Calculated properties

When a Sb_Al center in tetragonal In₂AlSb₃ (space group No. 119) (growth conditions giving the lowest defect formation energy) is calculated with r2SCAN+rVV10 with HSE06 band edges, the formation energy with Fermi level in mid gap is 1.24 eV.

We ran r2SCAN with HSE06 band edges on ZrGe2 on 3C-SiC(001) (remark: this method failed its lab check) and found that its electron barrier is 0.34 eV and its hole barrier is 1.88 eV.

When monoclinic In₂Sc₃AlN₆ (space group No. 6) is calculated with DFT-r2SCAN, the bulk modulus is 209 GPa.

When monoclinic SrNpO₄ (space group No. 12) is calculated with DFT-r2SCAN, the volume is 13.8 Å³ per atom.